CaRb2Br2I2 (I4/mmm) | DFT (r2SCAN) | unit-cell volume (14 atoms): 593.5 Å³ | volume per atom: 42.40 Å³
cubic La2O3 (Ia-3) | DFT (PBEsol) | unit-cell volume: 1440 Å³ | number of formula units Z: 16